Compound  Symmetry  Functional  Result
Pd5AgZn4  P4/mmm, tetragonal  r2SCAN+rVV10  cell volume 141.4 Å³; number of formula units Z 1; volume per atom 14.14 Å³
Pd5S2  C2/c  PBEsol  cell volume (28 atoms) 410.8 Å³